DFT results

At the r2SCAN+rVV10 level, RbTa(PO4)2 (space group C2/m) shows a magnetic moment of 0.00 μB/formula unit. According to PBE+U, BaFeF5 (space group P212121) has a net magnetic moment of 0.00 μB per formula unit. At the DFT-r2SCAN level, RbAuTl4 (space group Pmma) shows a net moment of 0.00 μB/formula unit. According to r2SCAN+D4, Sb2Te3 (space group C2/c) has a total spin moment of 0.00 μB per formula unit. At the r2SCAN+rVV10 level, Ag3NbSe4 (space group I-42m) shows a total spin moment per formula unit of 0.00 μB. According to DFT-r2SCAN, Mg4Mn2GeO8 (space group I4/mmm) has a net moment per formula unit of 0.00 μB. At the r2SCAN+rVV10 level, CoFe (space group Imma) shows a magnetic moment of 4.59 μB per formula unit. According to r2SCAN+rVV10, Tl2SnSb2Se6 (space group P-3) has a net moment per formula unit of 0.00 μB.